First-principles data

When Cu6ZnGa2 (space group No. 12) is calculated with r2SCAN meta-GGA, the field gradient Vzz (Zn) is 1.49 ×10²¹ V/m², the field gradient's asymmetry (Zn) is 0.18, the quadrupole coupling size (Zn) is 4.41 MHz, the highest NQR line (Zn) is 1.31 MHz, the field gradient Vzz (Ga) is -0.83 ×10²¹ V/m² and the field gradient's asymmetry (Ga) is 0.91.
We ran r2SCAN+rVV10 on Rb3PaPo4 (space group No. 65) and found that its mean Bader basin volume (Rb) is 31.2 Å³, its mean Bader basin volume (Pa) is 24.4 Å³ and its mean Bader basin volume (Po) is 58.9 Å³.
When Rb4SnSiSe6 (space group No. 1) is calculated with r2SCAN+rVV10, the field gradient Vzz (Sn) is -12.1 ×10²¹ V/m², the field gradient's asymmetry (Sn) is 0.84, the field gradient Vzz (Si) is -3.16 ×10²¹ V/m² and the field gradient's asymmetry (Si) is 0.79.
We ran r2SCAN+rVV10 with HSE06 band edges on a tetragonal HfO2(001)/tetragonal Cu2CdSnS4(001) junction and found that its valence offset (film less substrate) is -3.84 eV and its conduction offset (film less substrate) is 1.40 eV.
We ran SCAN+rVV10 on TaS2H (space group R3m) and found that its hole mass (harmonic mean over directions) is 0.834 m_e.
We ran r2SCAN meta-GGA on ZrRhPtIn (space group No. 119) and found that its mean Bader basin volume (Zr) is 12.8 Å³, its mean Bader basin volume (Rh) is 18.8 Å³, its mean Bader basin volume (Pt) is 21.6 Å³ and its mean Bader basin volume (In) is 15.9 Å³.
When a (110) slab of Ce5Tl3 (space group No. 140) (outermost layer half a layer of Tl, subsurface 2 Ce) is calculated with r2SCAN meta-GGA, the work function is 3.30 eV.
We ran r2SCAN+rVV10 shifted to the HSE06 gap on scandium sesquichloride (space group No. 12) and found that its refractive index at long wavelengths is 2.63, its electronic permittivity is 6.92, its refractive index at 589 nm is 1.70, its birefringence at long wavelengths is 0.109, its birefringence at 589 nm is 0.411 and its onset of direct absorption at 1 per μm is 1.26 eV.